Simulation summary

1. monoclinic cacodylic acid (C2H7AsO2): r²SCAN+rVV10 field gradient Vzz (As) 13.0 ×10²¹ V/m², field gradient's asymmetry (As) 0.63, quadrupole coupling size (As) 97.5 MHz, highest NQR line (As) 51.9 MHz
2. Ca2Cu4Sb3Sn in No. 115: DFT-r2SCAN unscreened plasma energy of free electrons 4.02 eV, least unscreened plasma energy over polarisations 1.86 eV, lowest plasmon 13.81 eV, sunlight absorbed by an opaque piece 48 %, daylight through a 10 nm film 29 %, width of hyperbolic range 0.30 eV